Sc(0001) on Sc2O3(110) (bixbyite structure) by r²SCAN+rVV10 (remark: this method failed a lab check: a work of adhesion's change between two substrates) => ideal work of separation 1.99 J/m², work of adhesion W_ad (at most 2γ_metal) 1.99 J/m², contact angle (CA) 71.0 deg
La2O2Se (lanthanum oxyselenide) [#164], (01-11) face, O-terminated, with La beneath by DFT (r2SCAN) => E_SS − E_V (filled surface states) 0.25 eV, direction-averaged surface stress (tensile positive) 1.0 N/m
Rb2As2P [Fmmm] by r²SCAN+rVV10 => energy above the convex hull 19 meV/atom, cohesive energy of the solid 2.79 eV per atom, mass per unit volume 3.49 g cm⁻³
stillwellite-type PrGeBO5 [#144] by DFT (r2SCAN) => per-axis rms displacement of Pr atoms from equilibrium at 298 K 0.069 Å, per-axis rms displacement of Ge atoms from equilibrium at 298 K 0.063 Å, per-axis rms displacement of B atoms from equilibrium at 298 K 0.068 Å, per-axis rms displacement of O atoms from equilibrium at 298 K 0.088 Å
Ba2SrS3 [#164], holes by r²SCAN with spin–orbit coupling => S at carrier concentration 1e+18 cm⁻³ and T = 600 K 711 μV K⁻¹, S at carrier concentration 1e+19 cm⁻³ and T = 600 K 513 μV K⁻¹, S at carrier concentration 1e+20 cm⁻³ and T = 600 K 321 μV K⁻¹, S at carrier concentration 1e+21 cm⁻³ and T = 600 K 162 μV K⁻¹
Gd3Y13O24 [#5] by DFT (r2SCAN) => electron band mass 0.63 m0
LaAuCu2, (11-20) film, ≈9-Å-thick layer, indices in the ordered crystal's lattice basis by EV93 => density of states within about 0.2 eV of the Fermi energy 0.618 states/eV per atom
Cs3GeAsSe5 [P21/c] by r²SCAN+rVV10 => energy above the convex hull 0.0 meV/atom, cohesive energy of the solid 3.25 eV per atom, mass per unit volume 4.45 g cm⁻³; vs measured: Cs3GeAsSe5 (monoclinic): density = 4.327 g/cm³ (X-ray density)